{"formula": "Cu8CdZn15Al8S32", "sg": "I-4", "xc": "B3LYP", "volume of the unit cell (128 atoms) [Å³]": 2592}
{"formula": "NaGeP", "sg": "P63mc", "xc": "r2SCAN+rVV10", "volume of the unit cell (Z = 2) [Å³]": 127.9}
{"formula": "ZrYSbO6", "sg": "P-31c", "xc": "HSE06 hybrid DFT", "volume of the unit cell (18 atoms) [Å³]": 238.6}
{"formula": "In2NP", "sg": "R3m", "xc": "PET-OMAD-S (machine-learned potential)", "volume of the unit cell (hexagonal axes) [Å³]": 242.1, "number of atoms in the cell": 12}